First-principles data

compound	case	theory	remark	Seebeck coefficient at 600 K (doping 1e+18 per cm³) [μV/K]	Seebeck coefficient at 600 K (doping 1e+19 per cm³) [μV/K]	Seebeck coefficient at 600 K (doping 1e+20 per cm³) [μV/K]	Seebeck coefficient at 600 K (doping 1e+21 per cm³) [μV/K]
reedmergnerite (NaSi$_3$BO$_8$)	holes	HSE06 with spin–orbit coupling	The holes are so heavy that they may hop rather than move in bands, which the calculation assumes	800	602	404	207